DFT results

Meep, on r2SCAN run on hexagonal Nb4GaC2 (P63/mmc) finished: extinction ratio of the wire grid at 365 nm = 34.1 dB, optical transmission through the wire-grid polarizer (WGP) at 365 nm = 64 %
Meep, on r2SCAN run on monoclinic La5Sn2O12 (C2/m) finished: extinction ratio of the wire grid at 365 nm = 0.0 dB, optical transmission through the wire-grid polarizer (WGP) at 365 nm = 96 %
Meep, on r2SCAN+U with the gap of HSE06 run on α-Sr2VO4 (I4/mmm) finished: extinction ratio of the wire grid at 365 nm = 0.1 dB, optical transmission through the wire-grid polarizer (WGP) at 365 nm = 96 %